Simulation summary

[BEEF-vdW] Zr2AlC MAX phase in P63/mmc: cell volume V (8 atoms) = 139.3 Å³
[MS2] A15 W3Si: cell volume V (8 atoms) = 116.0 Å³